Compound  Space group  Functional  Result
RaPo  Fm-3m, cubic  r²SCAN+rVV10  conventional cell volume (8 atoms) 396.7 Å³
Sr2AsCl  R-3m, rhombohedral  PBEsol+D3  conventional cell volume (hexagonal axes, Z = 3) 354.7 Å³